r²SCAN+rVV10 predicts that orthorhombic ZrNiGe in Pnma has a unit cell volume of 184.8 Å³ and a number of atoms in the cell of 12.

r²SCAN+rVV10 predicts that monoclinic Cs2SnHg2Te4 in C2/m has a unit cell volume of 673.3 Å³ and a number of atoms in the cell of 18.

rev-vdW-DF2 gives SbAsSe in C2/m a unit cell volume of 319.9 Å³ and a number of formula units Z of 4.

SevenNet-0+D3(BJ) (machine-learned potential) predicts that orthorhombic potassium stannate (K2SnO3) in Pnma has a unit cell volume of 424.1 Å³, a number of atoms in the cell of 24 and a volume per atom of 17.67 Å³.

PBE gives BaSm2CoO5 in Immm a unit cell volume (Z = 2) of 263.0 Å³ and a volume per atom of 14.61 Å³.

SevenNet-l3i5 (machine-learned potential) predicts that tetragonal Nb5Mo3 in P4/mmm has a unit cell volume of 139.4 Å³ and a number of formula units Z of 1.

r²SCAN+rVV10 predicts that orthorhombic SrMg2Pt in Cmcm has a unit cell volume (Z = 4) of 393.0 Å³ and a volume per atom of 24.56 Å³.

r²SCAN+rVV10 gives hexagonal Sc3BeB5 in P-62m a unit cell volume (9 atoms) of 95.13 Å³.